DFT results

Calculations on Zn3V2O8 (R-3m) with HSE06 yield a total spin moment per formula unit of 0.00 μB.
With HSE06, we obtain for K5DyO4 (Pmmn) (remark: 4f moments left out) a net magnetic moment of 0.00 μB per formula unit.
Calculations on GeVCSn (P3m1) with LDA (remark: another spin order may be lower) yield a magnetic moment of 0.57 μB/formula unit.
With GGA-PBEsol, we obtain for CrIr2Te4 (C2/m) (remark: another spin order may be lower) a magnetic moment per formula unit of 3.88 μB.
Calculations on NiZrF6 (Fm-3m) with r²SCAN (remark: other calculations of this phase find no net moment) yield a net magnetic moment per formula unit of 2.0 μB.
Calculations on MgPtF6 (R-3) with r²SCAN yield a magnetic moment of 0.00 μB/formula unit.
Calculations on SrCo2As2 (I4/mmm) with r²SCAN yield a magnetic moment of 0.00 μB per formula unit.
Calculations on Ti4CO2N (R-3m) with r²SCAN yield a total magnetic moment per formula unit of 0.00 μB.
Calculations on MnNiF4 (P4/nbm) with optB86b-vdW (remark: another spin order may be lower) yield a net magnetic moment per formula unit of 3.0 μB.
Calculations on MnPt4Co3Ni (Imm2) with HSE06 (remark: another spin order may be lower) yield a net moment of 11.89 μB/formula unit.
With r²SCAN, we obtain for Nb6InBi (Pm-3) a magnetic moment per formula unit of 0.6 μB.
Calculations on ilmenite-type ZnGeO3 (R-3) with PBE0 yield a total magnetic moment of 0.00 μB/formula unit.
With LDA, we obtain for Th7Co3 (P63mc) a magnetic moment of 0.00 μB per formula unit.
With r²SCAN, we obtain for BaZn2P2 (P-3m1) a magnetic moment of 0.00 μB per formula unit.
With HSEsol, we obtain for MgIn2Te4 (I-4) a magnetic moment of 0.00 μB/formula unit.
With r²SCAN, we obtain for Sr8Al7 (P213) a net magnetic moment of 2.86 μB/formula unit.
Calculations on ZrIr (Cmcm) with r²SCAN yield a total magnetic moment of 0.00 μB per formula unit.
Calculations on Zr3Cu4Si4 (Immm) with r²SCAN yield a net magnetic moment per formula unit of 0.00 μB.
With r²SCAN, we obtain for NaY(CO3)2 (P2) a total magnetic moment per formula unit of 0.00 μB.
Calculations on Cs5NiO4 (P21/c) with r²SCAN+U (remark: the magnetic order is undecided) yield a net moment of 3.0 μB/formula unit.
With GGA-PBEsol, we obtain for FeCo3Ru4Ni6 (Pm) (remark: another spin order may be lower) a net magnetic moment of 6.12 μB/formula unit.
Calculations on CoNi3Pt4 (P4/mmm) with r²SCAN yield a total spin moment of 6.47 μB per formula unit.
Calculations on TaNb2Se5 (P21/c) with r²SCAN+rVV10 (remark: the magnetic order is undecided) yield a magnetic moment of 0.00 μB per formula unit.
With r²SCAN, we obtain for Hf2Sn4Ta2O13 (P1) a net moment per formula unit of 0.00 μB.
With GGA-PBEsol, we obtain for PrTeF (P4/nmm) (remark: another spin order may be lower) a total magnetic moment of 2.00 μB per formula unit.
With r²SCAN+rVV10, we obtain for Ca3MgTe2Br4 (R3m) a net magnetic moment of 0.00 μB/formula unit.
With r²SCAN, we obtain for Mn2GaSi (P4/mmm) (remark: other calculations of this phase find no net moment) a magnetic moment per formula unit of 4.94 μB.
With r²SCAN+rVV10, we obtain for NpAs2 (P4/nmm) a magnetic moment of 0.00 μB/formula unit.
Calculations on Cs2Ag2BrCl5 (I4mm) with HSEsol yield a total magnetic moment of 0.00 μB/formula unit.
With GGA-PBE, we obtain for CrB-type YSi (Cmcm) a magnetic moment of 0.00 μB/formula unit.
Calculations on CaTaFe4 (F-43m) with GGA-PBE (remark: another spin order may be lower) yield a total magnetic moment of 5.81 μB/formula unit.
With GGA-PBE, we obtain for BaLaTe4 (P4/nbm) a total magnetic moment of 0.00 μB/formula unit.